Calculated properties

DFT (PBEsol) predicts that Ga₂Zr₆SO (space group #225) has an electronic density of states near the Fermi level (within about 0.2 eV) of 0.708 states/eV per atom.

hybrid DFT (HSE06) gives the (010) surface of SrCoGe₂O₆ (space group #15) (terminated by 2 O, with Sr beneath, from the bulk band edges) a surface ionization potential of 6.8 eV.

r²SCAN+rVV10 gives LiAgUTe₃ (space group #63) an occupation n_4d per Ag atom of 9.8, an occupied Ag 4d band centre relative to the VBM of -4.51 eV, an occupation n_6d per U atom of 2.5, an occupation n_5f per U atom of 3.0, an occupied U 5f band centre relative to the VBM of -0.52 eV and an occupation n_5s per Te atom of 1.7.

DFT (r2SCAN) predicts that BaCu₂CoSe₄ (space group #40) has a Ba RMS displacement per axis at 0 K of 0.043 Å, a Cu RMS displacement per axis at 0 K of 0.050 Å, a Co RMS displacement per axis at 0 K of 0.046 Å and a Se RMS displacement per axis at 0 K of 0.046 Å.